Task: estimate the DFT-r2SCAN result for Rh2BaGeP (I4mm).
Answer: atomic volume 20.9 Å^3/atom

Task: estimate the DFT-r2SCAN result for the (10-12) face of V5P3N (P63/mcm).
Answer: surface energy per unit area 1.48 J/m²

Task: estimate the DFT-r2SCAN result for Fe4YGe2 (Pnnm) (non-spin-polarized).
Answer: ΔH_f 0.08 eV per atom

Q: What does DFT-r2SCAN give for Fe2Ba2OS2F2 (I4/mmm) (300 K)?
A: The median phonon mean free path for heat conduction is 19 nm, the median group velocity v_g of the heat carriers is 2.4 km s⁻¹ and the κ-weighted median phonon relaxation time is 8.8 ps.

Q: What does r²SCAN+rVV10 give for Cs2Hg2MnCl4 (I4/mmm)?
A: The hull distance is 86 meV/atom, the cohesive energy is 2.87 eV per atom, the mass density is 5.34 g/cc and the E_form (SOC) is -1.547 eV per atom.

Task: estimate the HSE03 result for the Sn(Bi) defect in Bi3Y4 (I-43d) (1 of 12 replaced).
Answer: N(E) within ~0.4 eV of E_F 0.881 states/eV per atom

Task: estimate the PET-OMAD-S (machine-learned potential) result for ordered Mg0.5Hg0.5Se (P1).
Answer: atomic volume 27.4 Å^3/atom

Q: What does r²SCAN+rVV10 give for IrLa3Sb (Pnma)?
A: The free-carrier plasma frequency is 1.63 eV, the root-mean-square Fermi velocity is 1.94 ×10⁵ m/s, the resistivity–mean free path product (ρλ) is 37.8 ×10⁻¹⁶ Ω m², the plasma frequency along the direction where it is lowest is 1.35 eV, the maximum plasma frequency is 2.07 eV and the ρ × λ (best axis) is 24.1 ×10⁻¹⁶ Ω m².

Task: estimate the r²SCAN+rVV10 result for the 121Sb nuclear gamma resonance (NGR) spectrum of SnCa2Sb4 (P-4m2).
Answer: mean IS (vs. InSb) -0.78 mm/s

Q: What does r²SCAN with HSE06 band edges give for the N(O) defect in BiLaBa2O6 (C2/m) (Wyckoff 8j, x = 0.04, y = 0.26, z = 0.31)?
A: The free-to-bound emission linewidth at 300 K (hole capture in charge state -1) is 0.55 eV.

Task: estimate the r²SCAN+rVV10 result for the anti-ThCr2Si2-type Gd2BiO2(101)/trigonal CaZn2As2(0001) interface (remark: this method failed a lab check: work of separation).
Answer: work of separation W_sep 1.02 J/m²

Q: What does DFT-r2SCAN give for RbBaPO4 (Pnma)?
A: The CBM effective mass is 0.49 m₀.